Calculated properties

We ran HSE06+D3 on BiSb3Te6 (R3m) and found that its volume of the conventional unit cell (hexagonal axes) is 924.3 Å³, its number of atoms in the cell is 30 and its volume per atom is 30.81 Å³.